* monoclinic In2Ga3AlN6 (Cm, No. 8): MACE-MPA-0+D3(BJ) (machine-learned potential) volume of the unit cell (24 atoms) 299.4 Å³
* K2PbCrCl6 (P-1): r2SCAN+U+rVV10 volume of the unit cell (10 atoms) 278.4 Å³
* trigonal Mg6MnAs2 (P3, No. 143): MACE-MPA-0 (machine-learned potential) volume of the unit cell (18 atoms) 369.1 Å³
* hexagonal Hf2PbB (P63/mmc, No. 194): r²SCAN volume of the unit cell (Z = 2) 153.7 Å³
* monoclinic LiBaB3S6 (Cc, No. 9): PBE volume of the unit cell (Z = 4) 1025 Å³, volume per atom 23.30 Å³
* orthorhombic Ti2N2O (Cmc21, No. 36): MACE-MPA-0 (machine-learned potential) volume of the unit cell (20 atoms) 337.1 Å³
* hexagonal PtPd (P63/mmc, No. 194): EAM (force field) volume of the unit cell 59.04 Å³, number of atoms in the cell 4
* Sc3Ir2Cu (Cmmm): r²SCAN volume of the unit cell 200.4 Å³, number of atoms in the cell 12, volume per atom 16.70 Å³
* Pb5C3Ge2 (R3m): PBEsol volume of the unit cell (hexagonal axes, 30 atoms) 680.1 Å³
* tetragonal V4W (I4/m, No. 87): PBEsol volume of the unit cell (Z = 2) 134.9 Å³
* trigonal Ga2AlAs3 (P31m, No. 157): r2SCAN+rVV10 volume of the unit cell 271.0 Å³, number of formula units Z 2, volume per atom 22.58 Å³
* cubic LaPb3 (Pm-3m, No. 221): PBEsol volume of the unit cell 116.2 Å³, number of atoms in the cell 4, volume per atom 29.04 Å³
* orthorhombic BiSeBr (Pnma, No. 62): r2SCAN+rVV10 volume of the unit cell 357.5 Å³, number of formula units Z 4, volume per atom 29.79 Å³
* tetragonal Cu2HgPbTe4 (I-42m, No. 121): r²SCAN volume of the unit cell 498.4 Å³, number of formula units Z 2, volume per atom 31.15 Å³
* tetragonal CuAl2PS2 (I-4m2, No. 119): PBEsol volume of the unit cell 226.1 Å³, number of atoms in the cell 12
* tetragonal TiCuSiTe (P4/nmm, No. 129): r²SCAN volume of the unit cell (Z = 2) 137.8 Å³, volume per atom 17.22 Å³
* rhombohedral BaCaF4 (R-3m, No. 166): PBE volume of the unit cell (hexagonal axes, 18 atoms) 315.4 Å³
* tetragonal LaRu2Ga2B (P4/mmm, No. 123): SevenNet-l3i5 (machine-learned potential) volume of the unit cell 100.1 Å³, number of formula units Z 1, volume per atom 16.69 Å³
* orthorhombic KAlTiO4 (Pnn2, No. 34): PBEsol volume of the unit cell (Z = 4) 447.7 Å³, volume per atom 15.99 Å³
* Rh6CuIn5 (C2/m): PBEsol volume of the unit cell 374.4 Å³, number of atoms in the cell 24
* hexagonal Hf2GeN (P63/mmc, No. 194): optB88-vdW volume of the unit cell 123.4 Å³, number of formula units Z 2
* orthorhombic Sn2WTeS8 (Pmm2, No. 25): PET-OMat-S (machine-learned potential) (remark: doubtful: the cells may differ in a second way, such as a distortion that only some of them made, so their differences needn't come from the stated change) volume of the unit cell 295.6 Å³, number of formula units Z 1, volume per atom 24.64 Å³
* orthorhombic Al2Ge (Pmma, No. 51): r²SCAN volume of the unit cell 1427 Å³, number of formula units Z 26
* tetragonal NaBiV2O6 (P4mm, No. 99): r2SCAN+rVV10 volume of the unit cell 124.7 Å³, number of formula units Z 1